Computed values

With HSE, we obtain for BaCd2O3 [Pmmn] a cell volume V (Z = 2) of 192.5 Å³. Calculations on K2PbPuCl8 [P2/m] with r2SCAN+U yield a volume of the unit cell (Z = 1) of 409.6 Å³ and a volume per atom of 34.13 Å³. With GGA-PBEsol, we obtain for LaInSe2 [R3m, No. 160] a unit-cell volume (hexagonal axes, Z = 3) of 366.5 Å³ and a volume per atom of 30.54 Å³. Calculations on HoLa2O4Cl [P4/mmm, No. 123] with SCAN+rVV10 yield a unit cell volume (Z = 1) of 142.0 Å³. Calculations on CrZrN2Cl [F222] with SevenNet-l3i5 (machine-learned potential) yield a volume of the unit cell of 302.7 Å³ and a number of atoms in the cell of 20. Calculations on CSiO4 [F-43m, No. 216] with GGA-PBEsol yield a unit cell volume (24 atoms) of 323.7 Å³. Calculations on ScZn3 [P63/mmc, No. 194] with PET-OMat-S (machine-learned potential) yield a unit-cell volume of 132.6 Å³ and a number of formula units Z of 2. Calculations on In2Pb [Fm-3m, No. 225] with GGA-PBEsol yield a conventional cell volume (12 atoms) of 377.3 Å³.